DFT results

When SbPN2Cl4 (Cm, No. 8) is calculated with PBE+D3(BJ), the unit cell volume (16 atoms) is 394.6 Å³.

When Li3AgCl4 (Pm-3m, No. 221) is calculated with MACE-MPA-0+D3(BJ) (machine-learned potential), the unit cell volume (8 atoms) is 145.4 Å³.

When Na3MoO5 (P4/nmm, No. 129) is calculated with r²SCAN+U, the unit cell volume is 272.7 Å³ and the number of formula units Z is 2.

We ran r2SCAN on LiBa3TeF5 (P4/nmm, No. 129) and found that its unit cell volume (20 atoms) is 435.6 Å³.

We ran r²SCAN+U on ScCr2SbO8 (Cm, No. 8) and found that its unit cell volume is 276.7 Å³, its number of formula units Z is 2 and its volume per atom is 11.53 Å³.

When Ti3Mo (P4/nmm, No. 129) is calculated with EAM (force field), the unit cell volume is 136.2 Å³, the number of formula units Z is 2 and the volume per atom is 17.03 Å³.

We ran BLYP on Sr2Se3 (I4_1md, No. 109) and found that its unit cell volume is 619.3 Å³ and its number of atoms in the cell is 20.

We ran PW91 on zinc blende MgTe and found that its unit cell volume is 279.0 Å³ and its number of formula units Z is 4.

We ran r2SCAN on MgIn2SnN4 (Pmn2_1, No. 31) and found that its unit cell volume (16 atoms) is 236.0 Å³.

When Ca15CrS16 (I4/mmm, No. 139) is calculated with r2SCAN, the unit cell volume (Z = 2) is 1454 Å³.

When Mn2SiS4 olivine is calculated with r2SCAN, the unit cell volume is 551.3 Å³ and the number of formula units Z is 4.

When MoWN (Pmmn, No. 59) is calculated with HSE06, the unit cell volume is 70.92 Å³, the number of atoms in the cell is 6 and the volume per atom is 11.82 Å³.

When MgNb2 (P63/mmc) is calculated with PW91, the unit cell volume is 110.5 Å³ and the number of atoms in the cell is 6.

We ran rMS-RPBEl on Sc4Zr2Bi2ON (I4/mmm) and found that its unit cell volume is 373.9 Å³ and its number of atoms in the cell is 20.

When NaIn2 (Fd-3m) is calculated with r2SCAN, the unit cell volume (24 atoms) is 654.2 Å³ and the volume per atom is 27.26 Å³.

When K2SnWO6 (Fm-3m, No. 225) is calculated with PBEsol, the unit cell volume is 508.1 Å³, the number of formula units Z is 4 and the volume per atom is 12.70 Å³.